| compound | symmetry | case | method | remark | result |
|---|---|---|---|---|---|
| ZrTiSb | I4/mmm, no. 139 | - | r2SCAN | - | total DOS at the Fermi energy calculated with SOC 0.43 per eV per atom |
| Cu2Se3 | Fdd2 | (100) surface, ending in Cu over Se | r2SCAN | - | surface relaxation Δz of the outer Cu atoms (relative to the slab center, outward positive) -1.83 Å |
| Y3CuO6 | P-1, no. 2 | Cu vacancy (V_{Cu}), atomic chemical potentials pinned by the products of host decomposition | r²SCAN with HSE06 band edges | - | defect formation energy at the valence band maximum (q = +3) 0.22 eV; defect formation energy at the valence band maximum (q = +2) 0.91 eV; defect formation energy at the valence band maximum (q = +1) 1.79 eV; defect formation energy at the valence band maximum (q = 0) 2.94 eV; defect formation energy at the valence band maximum (q = -1) 4.10 eV; defect formation energy at the valence band maximum (q = -3) 7.11 eV |
| TaWIr2 | P4/mmm | - | r2SCAN | - | plasma frequency ωp 7.42 eV; r.m.s. Fermi speed 7.23 ×10⁵ m/s; ρλ 6.88 ×10⁻¹⁶ Ω m²; lowest free-carrier plasma energy 7.19 eV; maximum plasma frequency 7.54 eV; product of bulk resistivity and mean free path (ρ0λ) along the optimal axis 6.43 ×10⁻¹⁶ Ω m² |
| V2Ru5As | Pbam, no. 55 | - | r2SCAN | - | bare conduction-electron plasma energy Ep 2.56 eV; smallest eigenvalue of the unscreened plasma frequency tensor 2.15 eV; lowest plasmon energy 18.52 eV; solar absorptance at zero transmittance 36 %; fraction of daylight transmitted by a 10-nm-thick film 7 %; energy width ΔE of the hyperbolic window 0.00 eV |
| C13H10BrN3O3 | P-1, no. 2 | - | r²SCAN+rVV10 | - | energy above the convex hull 274 meV atom⁻¹; cohesive energy 5.12 eV per atom; crystallographic density Dx 1.90 g/cm^3 |
| Ta2Pt3S8 | Pbam | - | r²SCAN + SOC | The undoped crystal's own electrons and holes change the coefficient by 10 μV/K or more up to 10¹⁸ per cm³ at 600 K and up to 10¹⁹ at 900 K, and the second set's often at heavier doping and lower temperature too. Those values, of which some even have their sign reversed, hang on the gap, and on giving electrons and holes the same relaxation time. r2SCAN usually makes a gap too narrow | undoped a-axis Seebeck coefficient at 600 K 400 uV/K; undoped a-axis Seebeck coefficient at 900 K 101 uV/K; undoped b-axis Seebeck coefficient at 600 K 284 uV/K; undoped b-axis Seebeck coefficient at 900 K 177 uV/K; c-axis Seebeck coefficient αc (undoped, T = 600 K) -591 uV/K; c-axis Seebeck coefficient αc (undoped, T = 900 K) -452 uV/K |
| PdPt3Se8 | R-3, no. 148 | +0.8% (0001) biaxial strain | r²SCAN+SOC | - | N(E) within ~0.4 eV of EF 0.614 states/eV per atom |